Task: estimate the r²SCAN result for calcium-ferrite-type NaCr₂O₄.
Answer: unit cell volume (28 atoms) 271.6 Å³

Q: What does PBEsol give for thortveitite-type manganous pyrophosphate (C2/m) (remark: not the ground state)?
A: The conventional cell volume (Z = 2) is 250.1 Å³.

Q: What does PBE+D3(BJ) give for tetragonal lanthanum dicarbide?
A: The volume of the unit cell (6 atoms) is 100.5 Å³.

Q: What does PET-OMat-S (machine-learned potential) give for Mg₂CuAlSe₄ (I4̄2m)?
A: The unit-cell volume is 391.3 Å³, the number of atoms in the cell is 16 and the volume per atom is 24.46 Å³.

Task: estimate the optB88-vdW result for BaAl₂PtAu (I4mm).
Answer: cell volume 229.0 Å³ and number of formula units Z 2

Task: estimate the r²SCAN result for Li₃VTe₄ (P4̄3m) (remark: doubtful: two programs disagree under PBEsol).
Answer: conventional cell volume (8 atoms) 285.2 Å³

Task: estimate the r2SCAN+SOC result for Zr6Al2GaC3 (C2/m).
Answer: volume of the conventional unit cell 411.9 Å³, number of formula units Z 2 and volume per atom 17.16 Å³

Q: What does r2SCAN+rVV10 give for CrGeOS (Amm2)?
A: The unit-cell volume is 119.4 Å³ and the number of atoms in the cell is 8.

Q: What does r2SCAN+U give for SrY₂Fe₂O₇ (P4₂/mnm)?
A: The volume of the conventional unit cell is 590.4 Å³ and the number of atoms in the cell is 48.

Q: What does HSE06 give for CdSc3C (Pm-3m)?
A: The conventional cell volume (5 atoms) is 94.44 Å³ and the volume per atom is 18.89 Å³.

Q: What does r²SCAN give for Fe₂AlSi (Fm3̄m)?
A: The cell volume (16 atoms) is 170.9 Å³.

Q: What does PET-OMat-S (machine-learned potential) give for IrNiRuSi₆ (Imm2)?
A: The cell volume (18 atoms) is 265.8 Å³ and the volume per atom is 14.76 Å³.